HSE06 predicts that AuAsF6 in Ia-3 has a theoretical minimum direct band gap of 2.54 eV, a theoretical energy gap including spin-orbit interaction of 2.04 eV and a theoretical lowest direct bandgap including spin-orbit interaction of 2.04 eV.